[r2SCAN] Cr3GaSe8Ti (R3m): elastic constant (C11) = 107 GPa, elastic constant (C12) = 36.6 GPa, elastic constant (C13) = 30.4 GPa, elastic constant (C33) = 106 GPa, elastic constant (C44) = 28.4 GPa, elastic constant (C14) = 6.6 GPa
[r2SCAN] Y3MgN (Pmmm): elastic constant (C44) = 48.2 GPa, elastic constant (C55) = 14.1 GPa, elastic constant (C66) = 58.2 GPa